Computed values

[HSE06] chalcopyrite CuGaTe2: calculated band gap = 1.3 eV [experiment: band gap = 1.24 eV (chalcopyrite, direct)]
[HSE12] Ho2CF2 in P-3m1: calculated band gap = 1.9 eV
[LDA] AlInS3 in R3m, lattice fixed to that of AlInSe3: calculated band gap = 1.2 eV
[HSE06] Ti3MoSi4 in Pmmm, biaxial ε∥ = +1.5%, (001) plane: calculated band gap = 0.0 eV
[HSE06] MgBe8P6 in P2/m: calculated band gap = 1.5 eV
[HSE06] K3U4O12 in R-3m: calculated band gap = 2.9 eV
[r2SCAN] CaCo3Cu5 in P6/mmm: calculated band gap = 0.0 eV
[GW (G₀W₀@r2SCAN)] orthorhombic SrSnO3 in Pnma, under +1.8% shear between [001] and [010]: calculated band gap = 4.0 eV [experiment: unstrained SrSnO3 (orthorhombic perovskite, Pnma): band gap = 4.27 eV (indirect)]
[PBEsol+D3] LuBrI2 in P21/m, -0.75% biaxial strain in the (010) plane: calculated band gap = 2.3 eV
[r2SCAN+rVV10] PbCrO4 in Pnma: calculated band gap = 2.1 eV [experiment: PbCrO4 (P21/c): band gap = 2.3 eV]
[r2SCAN] Al4SiO8 in C2/m: calculated band gap = 5.5 eV [experiment: Al4SiO8 (mullite, Pbam): band gap = 7.7 eV (single crystal, electron energy loss)]
[HSE06] Fr2LiBr3 in Cmcm: calculated band gap = 5.2 eV
[r2SCAN] orthorhombic URe2: calculated band gap = 0.0 eV
[DD-PBE0] Li2Ti7Nb6O30 in P3, -4.5% uniaxial deformation along [1-100]: calculated band gap = 4.2 eV
[HSE06] Mg2NiCuZn2 in C2/m: calculated band gap = 0.0 eV
[r2SCAN] Ba2Ag2In in Immm: calculated band gap = 0.0 eV
[PBEsol] K2N2Cl, (010)-oriented film, ~8 Å thick, indexed on the ordered crystal's axes, outermost K replaced by Rb: calculated band gap = 0.0 eV
[HSE06] Rb3Li2VF8 in P-3m1: calculated band gap = 3.6 eV
[HSE06] CsMo3O9 in C2/m: calculated band gap = 1.2 eV
[r2SCAN+U+rVV10] KLiFeCl5 in C2/c: calculated band gap = 2.1 eV
[r2SCAN] KI in Fm-3m: calculated band gap = 4.6 eV [experiment: band gap = 6.0 eV (rocksalt)]
[HSE06+D3] Ba2ZnGaPO3 in P4/nmm: calculated band gap = 1.3 eV
[HSE06] Au2SiSb in R-3m: calculated band gap = 0.0 eV
[HSE06] Rb2KCrF6 in I4/m: calculated band gap = 5.8 eV
[HSE06] phenakite-type Li2SeO4: calculated band gap = 6.3 eV
[HSE06] La4O in Pm-3m, -0.8% biaxial strain in the (110) plane: calculated band gap = 0.0 eV
[r2SCAN] PrOs2Si2 in I4/mmm (remark: 4f levels left out): calculated band gap = 0.0 eV
[MS-B86bl] eta-AuSn4 in Ccce, +3.6% [100] uniaxial strain, lateral dimensions fixed: calculated band gap = 0.0 eV
[HSE06] KGdO2 in R-3m: calculated band gap = 5.4 eV
[HSE06] K2Li2TiS4 in P42/mcm: calculated band gap = 3.2 eV
[HSE06] BeZnSe2 in Cm: calculated band gap = 3.5 eV
[HSE06] rock-salt GaTe, +1% uniaxial deformation along [110]: calculated band gap = 0.0 eV [experiment: unstrained GaTe (layered, C2/m): band gap = 1.8 eV (0 K)]